Computed values

When UIrGe2 (space group Immm) is calculated with r2SCAN meta-GGA, the magnetic moment per formula unit is 0.00 μB.
We ran r²SCAN+U on ZnNiCoScO5 (space group P3m1) (remark: the magnetic order is undecided) and found that its magnetic moment per formula unit is 0.00 μB.
We ran DFT (PBE) on CoNi3W8 (space group Pm-3m) (remark: another spin order may be lower) and found that its magnetic moment per formula unit is 2.30 μB.
We ran r2SCAN meta-GGA on TmBi2O4Br (space group P4/mmm) (remark: other calculations of this phase find no net moment) and found that its magnetic moment per formula unit is 2.0 μB.
We ran r²SCAN+U+rVV10 on RbCoIrCl6 (space group C2) and found that its magnetic moment per formula unit is 3.00 μB.
We ran DFT (PBEsol) on Mn3Fe3Ni4 (space group P4/mmm) (remark: doubtful; another spin order may be lower) and found that its magnetic moment per formula unit is 9.46 μB.
We ran AM05 on Ti4CrWGa4 (space group P4/m) (remark: another spin order may be lower) and found that its magnetic moment per formula unit is 2.54 μB.
When Cu3Si4O10(OH)2·H2O (space group P1) is calculated with r²SCAN+U+rVV10 (remark: the magnetic order is undecided), the magnetic moment per formula unit is 1.00 μB.